Computed values

| Formula | Symmetry | Method | Result |
|---|---|---|---|
| CuInTe₂ | R-3m, No. 166 | r2SCAN+SOC | cell volume V (hexagonal axes) 298.7 Å³; number of formula units Z 3 |
| U4PdGa12 | Im-3m | r2SCAN | cell volume V (34 atoms) 639.5 Å³; volume per atom 18.81 Å³ |
| SnPb3CGe3 | P3m1 | PET-OMAD-S (machine-learned potential) | cell volume V (8 atoms) 217.5 Å³; volume per atom 27.18 Å³ |
| Y₁₆ZrRu₁₅O₄₈ | P-1, No. 2 | r2SCAN | cell volume V 923.2 Å³; number of formula units Z 1 |
| SrAlP | Pnma, No. 62 | r2SCAN | cell volume V 295.6 Å³; number of formula units Z 4 |
| ReO3 | P6/mmm | r2SCAN+SOC | cell volume V 41.09 Å³; number of formula units Z 1 |
| ZrPd₂Au | I4/mmm, No. 139 | PBEsol | cell volume V 130.6 Å³; number of formula units Z 2 |
| HfSiO₄ | I4₁/amd, No. 141 | HSE06 | cell volume V (24 atoms) 259.0 Å³; volume per atom 10.79 Å³ |